Simulation summary

Hf3VO8 in R-3m by DFT-r2SCAN => V/N 10.2 Å^3/atom
Ag(111) bonded to TeO2(100) by r2SCAN+rVV10 => metal–substrate distance 2.53 Å